DFT results

| Formula | Symmetry | Case | Functional | Remark | Result |
|---|---|---|---|---|---|
| Sc$_5$Rh$_4$Pt | P4/mmm, No. 123 | - | r²SCAN | - | shear modulus 49.2 GPa; Young's modulus 133 GPa; Poisson ratio 0.35; density 8.23 g/cm³; hydrostatic bulk modulus 151 GPa; universal anisotropy index 0.20 |
| Hf$_2$MnCo$_3$ | R$\bar{3}$m, No. 166 | - | LDA | - | orbital moment of the most magnetic element -0.006 μB; Poisson's ratio (Hill average) 0.306; longitudinal speed of sound in a polycrystal 5.269 km/s; transverse speed of sound in a polycrystal 2.784 km/s; elastic Debye temperature 396.5 K |
| Ca$_2$Ga$_2$O$_5$ | Ima2, No. 46 | - | r²SCAN | - | largest shear thickness coupling k2 4.7 %; largest clamped film e31f 1.04 C/m²; largest harvesting figure 7.1 GPa |
| CaIn2S4 | Cccm | N on S's site, site 8l at 0.21 0.93 0 | r2SCAN with HSE06 band edges | further charges may be stable | transition level above valence band (+2/+1) 0.70 eV; transition level below conduction band (+2/+1) 2.41 eV; transition level above valence band (+1/-1) 1.26 eV; transition level below conduction band (+1/-1) 1.85 eV |
| Gd$_3$BiO$_7$ | Cmcm, No. 63 | - | r²SCAN | - | rms displacement at 298 K (O, a) 0.092 Å; rms displacement at 298 K (O, b) 0.085 Å; rms displacement at 298 K (O, c) 0.082 Å |
| Cu$_3$Co$_3$S$_8$ | R$\bar{3}$m, No. 166 | - | r²SCAN | - | elastic constant (C11) 177 GPa; elastic constant (C12) 81.9 GPa; elastic constant (C13) 85.7 GPa; elastic constant (C33) 171 GPa; elastic constant (C44) 39.7 GPa; elastic constant (C14) -0.8 GPa |
| Zr$_3$GeO$_8$(001) covered by ErSb(100) | - | - | r2SCAN+rVV10 | - | shortest distance across 2.03 Å; interface dipole -0.18 eV |
| BiGa$_2$AlO$_6$ | C2/c, No. 15 | - | r²SCAN | - | gap slope with pressure -26.2 meV/GPa; computed gap slope with log volume 1.80 eV; computed least direct gap slope with log volume 1.80 eV; hydrostatic bulk modulus 68.8 GPa |
| Nb$_3$Co$_8$Pt | P3m1, No. 156 | - | r2SCAN + SOC | - | spin magnetisation 1.05 T |
| Fm-3m DyH2(111) on I-42m Zr3GeO8(101) | - | - | r2SCAN+rVV10 | - | shortest distance across 2.05 Å; interface dipole 0.62 eV |
| YAl$_3$C$_3$ | P6$_3$/mmc, No. 194 | - | r²SCAN | - | energy above hull 0.0 meV/atom; cohesive energy 5.82 eV/atom; density 3.91 g/cm³ |
| PbZrO$_4$ | P2/c, No. 13 | temperature: 900, bands: hse06, carriers: electrons, doping: 19 | AMSET without the carriers' screening of phonons (r2SCAN's bands fitted to HSE06's, with spin-orbit coupling) | - | Seebeck coefficient with 10¹⁹ electrons per cm³ at 900 K by AMSET -421 μV/K; peak power factor with electrons at 900 K by AMSET 5.6 μW/(cm K²); peak power factor with electrons at 900 K by AMSET along the best axis 7.8 μW/(cm K²); ratio of the best axis's peak power factor with electrons at 900 K by AMSET to the worst axis's at that doping 3.9; peak figure of merit with electrons at 900 K for an assumed lattice 0.38 |